Computed values

Crystal  Symmetry  Method  Remark  Energy of mixing from WNbV2C3 and WNbCr2C3 in the R3m structure [meV/atom]
monoclinic Cr3VNb2W2C6  Pm  HSE06  doubtful: the cell and its end members may not have kept one structure  121.3